When CsTlSO₄ (Cmcm) is calculated with r2SCAN shifted to the HSE06 gap, the optical absorption edge at 1 μm⁻¹ (direct transitions only) is 4.58 eV, the calculated excess of the optical onset over the energy gap is 0.05 eV, the optical absorption edge at 10 μm⁻¹ (direct transitions only) is 5.85 eV, the α_dir(589 nm) is 0.00 per μm and the ideal solar cell efficiency η (thickness L = 0.5 μm, direct absorption) is 0.0 %.
When C₁₄H₈Se₂ (P2₁/c) is calculated with r2SCAN+rVV10 shifted to the HSE06 gap, the optical absorption edge at 1 μm⁻¹ (direct transitions only) is 3.11 eV, the calculated excess of the optical onset over the energy gap is 0.01 eV, the optical absorption edge at 10 μm⁻¹ (direct transitions only) is 3.25 eV, the α_dir(589 nm) is 0.00 per μm and the ideal solar cell efficiency η (thickness L = 0.5 μm, direct absorption) is 3.2 %.
We ran r2SCAN+rVV10 shifted to the HSE06 gap on selenium monochloride (P2₁/c) and found that its optical absorption edge at 1 μm⁻¹ (direct transitions only) is 3.12 eV, its calculated excess of the optical onset over the energy gap is 0.07 eV, its optical absorption edge at 10 μm⁻¹ (direct transitions only) is 3.36 eV, its α_dir(589 nm) is 0.00 per μm and its ideal solar cell efficiency η (thickness L = 0.5 μm, direct absorption) is 3.2 %.
We ran r2SCAN+rVV10 shifted to the HSE06 gap on C₁₆H₁₂N₂OS (P-1) and found that its optical absorption edge at 1 μm⁻¹ (direct transitions only) is 3.64 eV, its calculated excess of the optical onset over the energy gap is 0.03 eV, its optical absorption edge at 10 μm⁻¹ (direct transitions only) is 3.71 eV, its α_dir(589 nm) is 0.00 per μm and its ideal solar cell efficiency η (thickness L = 0.5 μm, direct absorption) is 0.7 %.
When Na2Ce(CO3)(PO4) (P21/m) is calculated with r2SCAN+U shifted to the HSE06 gap, the optical absorption edge at 1 μm⁻¹ (direct transitions only) is 5.98 eV, the calculated excess of the optical onset over the energy gap is 1.44 eV, the optical absorption edge at 10 μm⁻¹ (direct transitions only) is 8.34 eV, the α_dir(589 nm) is 0.00 per μm and the ideal solar cell efficiency η (thickness L = 0.5 μm, direct absorption) is 0.0 %.
When C₈H₁₀CdClN₅O₂S₂ (P2₁) is calculated with r2SCAN+rVV10 shifted to the HSE06 gap, the optical absorption edge at 1 μm⁻¹ (direct transitions only) is 3.31 eV, the calculated excess of the optical onset over the energy gap is 0.04 eV, the optical absorption edge at 10 μm⁻¹ (direct transitions only) is 3.51 eV, the α_dir(589 nm) is 0.00 per μm and the ideal solar cell efficiency η (thickness L = 0.5 μm, direct absorption) is 2.2 %.
We ran r2SCAN+rVV10 shifted to the HSE06 gap on FrKBr₂ (R-3m) and found that its optical absorption edge at 1 μm⁻¹ (direct transitions only) is 5.21 eV, its calculated excess of the optical onset over the energy gap is 0.05 eV, its optical absorption edge at 10 μm⁻¹ (direct transitions only) is 6.10 eV, its α_dir(589 nm) is 0.00 per μm and its ideal solar cell efficiency η (thickness L = 0.5 μm, direct absorption) is 0.0 %.
We ran r2SCAN+rVV10 shifted to the HSE06 gap on Pb₂MgBr₆ (C2/m) and found that its optical absorption edge at 1 μm⁻¹ (direct transitions only) is 3.99 eV, its calculated excess of the optical onset over the energy gap is 0.19 eV, its optical absorption edge at 10 μm⁻¹ (direct transitions only) is 4.45 eV, its α_dir(589 nm) is 0.00 per μm and its ideal solar cell efficiency η (thickness L = 0.5 μm, direct absorption) is 0.0 %.